According to r2SCAN with HSE06 band edges, a nitrogen atom occupying a sulfur lattice site (N_S) in GaPSeS3 (P1, #1) (1a (0.36, 0.86, 0.26)) (remark: further charges may be stable) has a ZPL position for electron capture by a center of charge 0 of 2.22 eV, a lattice relaxation energy for electron capture by the 0 charge state of 0.58 eV, a mean phonon energy of the q → q − 1 electron-capture transition with q = 0 of 46 meV, a Huang–Rhys factor (lower bound) for electron capture in the 0 charge state of 12.5, a classical activation energy for non-radiative electron capture by a centre of charge 0 of 1.15 eV and a PL band maximum ħω_max for radiative capture of a CBM electron in charge state 0 of 1.64 eV.
At the r2SCAN with HSE06 band edges level, N on O's site in AgInW2O8 (P2/c) (site 4g at 0.38 0.12 0.9) shows a ZPL position for electron capture by a center of charge 0 of 2.69 eV, a lattice relaxation energy for electron capture by the 0 charge state of 0.51 eV, a mean phonon energy of the q → q − 1 electron-capture transition with q = 0 of 69 meV, a Huang–Rhys factor (lower bound) for electron capture in the 0 charge state of 7.3, a classical activation energy for non-radiative electron capture by a centre of charge 0 of 2.34 eV and a PL band maximum ħω_max for radiative capture of a CBM electron in charge state 0 of 2.18 eV.
According to r2SCAN with HSE06 band edges, a nitrogen atom occupying an oxygen lattice site (N_O) in hexagonal perovskite Ba5Ta4O15 (Wyckoff 3e, x = 0.5, y = 0, z = 0) has a ZPL position for electron capture by a center of charge 0 of 2.94 eV, a lattice relaxation energy for electron capture by the 0 charge state of 1.20 eV, a mean phonon energy of the q → q − 1 electron-capture transition with q = 0 of 52 meV, a Huang–Rhys factor (lower bound) for electron capture in the 0 charge state of 22.9 and a PL band maximum ħω_max for radiative capture of a CBM electron in charge state 0 of 1.74 eV.
According to r2SCAN with HSE06 band edges, a vanadium atom occupying a titanium lattice site in TiAs2O7 (C2/c, #15) has a ZPL position for electron capture by a center of charge +1 of 2.34 eV, a lattice relaxation energy for electron capture by the +1 charge state of 0.75 eV, a mean phonon energy of the q → q − 1 electron-capture transition with q = +1 of 96 meV, a Huang–Rhys factor (lower bound) for electron capture in the +1 charge state of 7.8, a classical activation energy for non-radiative electron capture by a centre of charge +1 of 0.84 eV and a PL band maximum ħω_max for radiative capture of a CBM electron in charge state +1 of 1.59 eV.
According to r2SCAN with HSE06 band edges, S on P's site in Cu2P7 (C2/m) (site 8j at 0.12 0.34 0.17) has a zero-phonon line energy E_ZPL for capture of a hole by the defect with charge -1 of 0.95 eV, a Franck–Condon shift for hole capture at charge -1 of 0.07 eV, a peak photon energy emitted if hole capture by the -1 charge state is radiative of 0.87 eV and a full width at half maximum of the emission band at 300 K for hole capture at charge -1 of 0.15 eV.
At the r2SCAN with HSE06 band edges level, a missing hydrogen atom (v_H) in NaYRuH6 (F-43m, #216) shows a ZPL position for electron capture by a center of charge +1 of 2.08 eV, a lattice relaxation energy for electron capture by the +1 charge state of 0.58 eV, a mean phonon energy of the q → q − 1 electron-capture transition with q = +1 of 104 meV, a classical activation energy for non-radiative electron capture by a centre of charge +1 of 0.99 eV, a PL band maximum ħω_max for radiative capture of a CBM electron in charge state +1 of 1.51 eV and a FWHM at 300 K of the luminescence from electron capture by a centre of charge +1 of 0.59 eV.
According to r2SCAN with HSE06 band edges, a promethium atom occupying a calcium lattice site (Pm_Ca) in CaBi6V4O20 (P-1, #2) (remark: further charges may be stable) has a zero-phonon line energy E_ZPL for capture of a hole by the defect with charge 0 of 3.18 eV, a Franck–Condon shift for hole capture at charge 0 of 1.00 eV, an average vibrational quantum for hole capture by a center of charge 0 of 74 meV, a Huang–Rhys factor (lower bound) for hole capture in the 0 charge state of 13.5, a classical hole capture barrier (q = 0) of 1.19 eV and a peak photon energy emitted if hole capture by the 0 charge state is radiative of 2.18 eV.
According to r2SCAN with HSE06 band edges, a vanadium atom occupying a tantalum lattice site in Ca4Ta2O9 (P2_1/c, #14) (Wyckoff 4e, x = 0.17, y = 0.51, z = 0.34) (remark: further charges may be stable) has a zero-phonon line energy E_ZPL for capture of a hole by the defect with charge -1 of 3.35 eV, a Franck–Condon shift for hole capture at charge -1 of 0.97 eV, an average vibrational quantum for hole capture by a center of charge -1 of 77 meV, a Huang–Rhys factor (lower bound) for hole capture in the -1 charge state of 12.7, a classical hole capture barrier (q = -1) of 1.45 eV and a peak photon energy emitted if hole capture by the -1 charge state is radiative of 2.37 eV.
According to r2SCAN+rVV10 with HSE06 band edges, Ca vacancy in Ba2CaBi2 (Cmc21) has a ZPL position for electron capture by a center of charge -1 of 0.85 eV.
According to r2SCAN with HSE06 band edges, a manganese atom occupying a germanium lattice site (Mn_Ge) in BeCdGe2P4 (I-4, #82) (2d site at (0, 0.5, 0.75)) has a zero-phonon line energy E_ZPL for capture of a hole by the defect with charge -1 of 0.94 eV, a Franck–Condon shift for hole capture at charge -1 of 0.12 eV, an average vibrational quantum for hole capture by a center of charge -1 of 32 meV and a peak photon energy emitted if hole capture by the -1 charge state is radiative of 0.81 eV.
According to r2SCAN with HSE06 band edges, a sulfur atom occupying a fluorine lattice site (S_F) in ZnTiF6 (R-3, #148) (remark: further charges may be stable) has a zero-phonon line energy E_ZPL for capture of a hole by the defect with charge -1 of 4.67 eV, a Franck–Condon shift for hole capture at charge -1 of 1.39 eV, an average vibrational quantum for hole capture by a center of charge -1 of 57 meV, a Huang–Rhys factor (lower bound) for hole capture in the -1 charge state of 24.3, a classical hole capture barrier (q = -1) of 1.94 eV and a peak photon energy emitted if hole capture by the -1 charge state is radiative of 3.28 eV.
At the r2SCAN with HSE06 band edges level, Cu on Mg's site in Li2Mg2(SO4)3 (Pbcn) shows a zero-phonon line energy E_ZPL for capture of a hole by the defect with charge -1 of 3.89 eV, a Franck–Condon shift for hole capture at charge -1 of 1.49 eV, an average vibrational quantum for hole capture by a center of charge -1 of 63 meV, a classical hole capture barrier (q = -1) of 0.97 eV, a peak photon energy emitted if hole capture by the -1 charge state is radiative of 2.40 eV and a full width at half maximum of the emission band at 300 K for hole capture at charge -1 of 0.79 eV.
According to r2SCAN with HSE06 band edges, a lithium atom occupying a magnesium lattice site (Li_Mg) in Mg2ZnSe2S (Cmc2_1, #36) (remark: further charges may be stable) has a ZPL position for electron capture by a center of charge 0 of 2.59 eV, a lattice relaxation energy for electron capture by the 0 charge state of 0.65 eV, a mean phonon energy of the q → q − 1 electron-capture transition with q = 0 of 27 meV, a Huang–Rhys factor (lower bound) for electron capture in the 0 charge state of 24.6, a classical activation energy for non-radiative electron capture by a centre of charge 0 of 1.44 eV and a PL band maximum ħω_max for radiative capture of a CBM electron in charge state 0 of 1.94 eV.
At the r2SCAN with HSE06 band edges level, a nitrogen atom occupying an oxygen lattice site (N_O) in scheelite-type SrMoO4 (I4_1/a, #88) (remark: further charges may be stable) shows a ZPL position for electron capture by a center of charge 0 of 2.79 eV, a lattice relaxation energy for electron capture by the 0 charge state of 0.90 eV, a mean phonon energy of the q → q − 1 electron-capture transition with q = 0 of 74 meV, a Huang–Rhys factor (lower bound) for electron capture in the 0 charge state of 12.2 and a PL band maximum ħω_max for radiative capture of a CBM electron in charge state 0 of 1.89 eV.
At the r2SCAN with HSE06 band edges level, a niobium atom occupying a titanium lattice site (Nb_Ti) in BaMg3TiN4 (Cm, #8) (remark: further charges may be stable) shows a zero-phonon line energy E_ZPL for capture of a hole by the defect with charge 0 of 2.72 eV, a Franck–Condon shift for hole capture at charge 0 of 0.53 eV, an average vibrational quantum for hole capture by a center of charge 0 of 73 meV, a Huang–Rhys factor (lower bound) for hole capture in the 0 charge state of 7.3, a classical hole capture barrier (q = 0) of 2.27 eV and a peak photon energy emitted if hole capture by the 0 charge state is radiative of 2.19 eV.
According to r2SCAN+rVV10 with HSE06 band edges, O on Sb's site in GaAl4Sb5 (Imm2) (site 4d at 0 0.1 0.75) (remark: further charges may be stable) has a ZPL position for electron capture by a center of charge +1 of 1.04 eV, a lattice relaxation energy for electron capture by the +1 charge state of 0.32 eV, a mean phonon energy of the q → q − 1 electron-capture transition with q = +1 of 16 meV, a Huang–Rhys factor (lower bound) for electron capture in the +1 charge state of 20.6, a classical activation energy for non-radiative electron capture by a centre of charge +1 of 0.41 eV and a PL band maximum ħω_max for radiative capture of a CBM electron in charge state +1 of 0.72 eV.